DFT results

Within PET-OMat-S (machine-learned potential), Cd$_2$ZnS$_2$Te (P3m1, no. 156) (ε_[1$\bar{1}$00] = -0.75%, uniaxial) is found to have an energy relative to the unstrained cell of 0.209 meV/atom and a uniaxial stress, positive in tension of -0.325 GPa. CsRb2At3 (P-3m1) (-0.5% biaxial strain in the (0001) plane) was studied in PBEsol, where its lowest optical phonon at the zone centre (negative if imaginary) equals 30.00 cm⁻¹, its mean electronic relative permittivity equals 3.183, its long-wavelength refractive index (mean over directions) equals 1.784 and its birefringence (extraordinary less ordinary index) equals 0.004. A Si dopant on a N site ($\mathrm{Si_{N}}$) in AlN was studied in r2SCAN with HSE06 band edges (remark: further charges may be stable), where its zero phonon line (hole capture at charge -1) equals 3.07 eV, its relaxation energy (hole capture at charge -1) equals 0.67 eV, its mean phonon energy (hole capture at charge -1) equals 78 meV, its lower bound on the Huang Rhys factor (hole capture at charge -1) equals 8.6, its classical barrier to nonradiative capture (hole capture at charge -1) equals 2.15 eV and its emission peak if radiative (hole capture at charge -1) equals 2.40 eV. Within r2SCAN+U+rVV10, Rb$_2$AgVBr$_6$ (C2/m, no. 12) is found to have a field gradient Vzz (V) of -6.12 ×10²¹ V/m², a field gradient's asymmetry (V) of 0.90, a quadrupole coupling size (V) of 7.70 MHz and a highest NQR line (V) of 1.51 MHz. MgIr$_3$ (Imm2, no. 44) ((001) plane strained biaxially by -2.25%) was studied in PBEsol (remark: without LO-TO splitting), where its highest zone-center phonon equals 377 cm-1. Within optB88-vdW, the (100) surface of InGaAl2P4 (I-42m) (8.4 Å film) is found to have a surface electron affinity of 4.5 eV. Within r2SCAN+U+rVV10, KTl$_2$CuCl$_5$ (I4cm, no. 108) is found to have a nearest neighbours (Cu–Cl) of 2.22 Å, a nearest neighbours (Tl–Cl) of 3.05 Å and a nearest neighbours (K–Cl) of 3.35 Å. Si$_2$N$_3$H (Cmc2$_1$, no. 36) was studied in r²SCAN, where its electronic permittivity by r2SCAN equals 3.62. KAg$_2$TlSe$_2$ (P$\bar{3}$m1, no. 164) was studied in PBEsol, where its lowest optical phonon at the zone centre (negative if imaginary) equals 45.40 cm⁻¹. Within rVV10, Hf$_3$ZrTi$_2$Ge$_3$ (Amm2, no. 38) (remark: doubtful: it includes the strain energy of another functional's geometry) is found to have an energy of mixing from HfTiGe and HfZrGe in the P-62m structure of 12.50 meV/atom. Ba4SiP4 (P42/nmc) was studied in r2SCAN+rVV10, where its field gradient Vzz (P) equals 7.06 ×10²¹ V/m² and its field gradient's asymmetry (P) equals 0.35. Within HSE06, an Al dopant on a Sc site neighboring a Mg dopant on a Sc site ($\mathrm{Al_{Sc}}$–$\mathrm{Mg_{Sc}}$) in cubic Sc$_2$O$_3$ (Ia$\bar{3}$, no. 206) (remark: the host may rearrange around Al_Sc–Mg_Sc(+1); the host may rearrange around Mg_Sc(+1)) is found to have a binding energy (positive if they attract) (Al_Sc(0) + Mg_Sc(+1) → Al_Sc–Mg_Sc(+1)) of 0.27 eV.